super-Cmcm InSb
functional: r2SCAN+rVV10
magnetic moment: 0.00 μB/formula unit

monoclinic Tl2Ti4O9 [No. 12]
functional: r2SCAN
total spin moment: 0.00 μB per formula unit

tetragonal BeGa2GeN4 [No. 111]
functional: r2SCAN
total magnetic moment: 0.00 μB per formula unit

orthorhombic ThMnNi4 [No. 65]
functional: r2SCAN
total magnetic moment: 4.60 μB per formula unit

NbMnRuAl [F-43m]
functional: OFR2
remark: other calculations of this phase find no net moment
magnetic moment: 0.95 μB/formula unit

CuAu-I-type MnPt
functional: r2SCAN
net magnetic moment: 0.00 μB/formula unit

orthorhombic NbTe5 [No. 63]
functional: optB86b-vdW
magnetic moment: 0.00 μB/formula unit

nickelphosphide (Ni3P)
functional: r2SCAN
net magnetic moment per f.u.: 0.00 Bohr magnetons

cubic RuPdAl2 [No. 225]
functional: r2SCAN
net magnetic moment: 0.00 μB per formula unit

Ca3ZrSi2O9 [P21/c]
functional: r2SCAN
magnetic moment per formula unit: 0.00 μB

MnPt5 [Cmmm]
functional: r2SCAN
remark: the magnetic order is undecided
magnetic moment per formula unit: 5.19 μB

rhombohedral BaVO2 [No. 166]
functional: r2SCAN
remark: not the ground state
total spin moment per formula unit: 2.83 μB

rhombohedral Li3BN2 [No. 166]
functional: r2SCAN
total spin moment per formula unit: 0.00 μB

Mg5CuO6 [Cm]
functional: LDA
remark: another spin order may be lower
magnetic moment per formula unit: 1.00 μB

tetragonal FeIr4Zn2Sn [No. 123]
functional: r2SCAN
net moment per formula unit: 4.42 μB

ZrTi2Co [P4/mmm]
functional: r2SCAN
magnetic moment per formula unit: 0.97 μB

cubic NaPtIn2 [No. 225]
functional: PBE
total magnetic moment per formula unit: 0.00 μB

orthorhombic Ti2GeSi3 [No. 59]
functional: revTPSS
magnetic moment: 0.00 μB/formula unit

triclinic Ra2CrN3 [No. 2]
functional: r2SCAN
magnetic moment: 0.00 μB per formula unit

monoclinic FeCo2NiB2 [No. 8]
functional: LDA
remark: another spin order may be lower
total magnetic moment: 3.23 μB/formula unit

VFePt2 [Pmmn]
functional: MVS
remark: doubtful
net moment: 1.69 μB/formula unit

cubic Rb2CdNiF6 [No. 225]
functional: LDA+U
remark: not the ground state
net moment: 2.0 μB/formula unit

rhombohedral MgLa2VO6 [No. 148]
functional: PBEsol+SOC
magnetic moment: 1.00 μB per formula unit

orthorhombic SrZnSe2 [No. 31]
functional: r2SCAN+rVV10
net magnetic moment: 0.00 μB/formula unit